## Ti2MnGa2 (P4/mbm)
DFT-r2SCAN results
electron occupation of the 4p subshell per gallium atom: 2.6
mean energy of the filled gallium 4p states measured from the Fermi level: -2.76 eV

## ferroelectric perovskite cadmium titanate (Pna2₁), -0.75% biaxial strain parallel to (010)
DFT-PBEsol results
longest Ti–neighbour distance in the first coordination sphere: 2.026 angstrom
lattice strain perpendicular to the (010) planes: 0.629 %